Formula	Method	Remark	Lattice vibrational entropy at 300 K [k_B per atom]	Zero-point vibrational energy [meV per atom]
a-GeSe (atomic ratio Ge:Se = 41:59)	r2SCAN+rVV10	a learned potential made the glass	4.83	27.1